Computed values

Calculations on Ag3MnO4 in C2/m with r2SCAN+U yield a density of states at the Fermi level of 0.27 per eV per atom.

With r²SCAN, we obtain for V3Rh2 in I4/mmm a density of states at the Fermi level of 1.11 per eV per atom.

With r²SCAN, we obtain for Ba2Ga3Al in Fmmm a density of states at the Fermi level of 0.59 per eV per atom.

With r²SCAN, we obtain for Ca2Ni3CuGe4 in P-4m2 a density of states at the Fermi level of 0.47 per eV per atom.